DFT results

Compound  Symmetry  Method  Remark  Result
LuAg4  I4/m  DFT-r2SCAN  -  cell volume 186.1 Å³; number of formula units Z 2
SnGeI4F4  Cmmm  r²SCAN+rVV10  -  cell volume 537.2 Å³; number of formula units Z 2
Ti2CSn MAX phase  -  DFT-PBEsol  -  cell volume 116.4 Å³; number of formula units Z 2
K2AgPbBr6  P21/c  r²SCAN+rVV10  -  cell volume (20 atoms) 634.8 Å³
MgSn5Te6  C2/m  DFT-PBEsol  -  cell volume 728.0 Å³; number of formula units Z 2; volume per atom 30.34 Å³
Sc2FeRuIn2  Amm2  DFT-r2SCAN  doubtful: a missing or small moment may come from starting with too little spin, or none  cell volume 212.3 Å³; number of atoms in the cell 12; volume per atom 17.69 Å³
SrPdNiSi5  Imm2  PET-OMat-S (machine-learned potential)  -  cell volume 270.9 Å³; number of atoms in the cell 16
AuGeAs  C2  r²SCAN+rVV10  -  cell volume 255.7 Å³; number of atoms in the cell 12
Cd2AsI  R3m  DFT-PBE  -  cell volume (hexagonal axes, 12 atoms) 432.3 Å³
Cu2HgHfS3Se  Cm  PET-OMAD-S (machine-learned potential)  -  cell volume 339.9 Å³; number of atoms in the cell 16
Hf3MoCo2Ge3  Amm2  HSE12s+SOC  -  cell volume 291.0 Å³; number of atoms in the cell 18; volume per atom 16.17 Å³
La2AsN  P4/mmm  DFT-PBEsol  -  cell volume (Z = 1) 95.17 Å³
potassium red bronze (KMo3O9)  -  DFT-PBE  -  cell volume (Z = 4) 772.2 Å³
AgNi  Cmmm  PET-OMat-S (machine-learned potential)  -  cell volume (Z = 8) 227.3 Å³
TiRh2Zn  Fm-3m  DFT-r2SCAN  -  cell volume 221.0 Å³; number of atoms in the cell 16
AgGaS2  R-3m  DFT-r2SCAN  -  cell volume (hexagonal axes) 212.9 Å³; number of formula units Z 3
MgGa  C2/m  DFT-r2SCAN  -  cell volume (8 atoms) 151.2 Å³
hexagonal FeInO3  P63/mmc  DFT-r2SCAN  -  cell volume 117.4 Å³; number of formula units Z 2
Fe2In2Th4GeAsO10  P4mm  DFT-r2SCAN  -  cell volume 660.8 Å³; number of formula units Z 2
LaBiO2Te  I4mm  MACE-MPA-0+D3(BJ) (machine-learned potential)  -  cell volume (Z = 2) 208.9 Å³; volume per atom 20.89 Å³
WTa2  P-1  DFT-PBEsol  -  cell volume (6 atoms) 101.4 Å³
Cu3Si  Fm-3m  r²SCAN+rVV10  -  cell volume (16 atoms) 185.1 Å³
Ti3Ta  Cmcm  DFT-r2SCAN  -  cell volume 278.7 Å³; number of atoms in the cell 16
Ru13Sn3  Pm-3m  DFT-PBEsol  -  cell volume (16 atoms) 235.7 Å³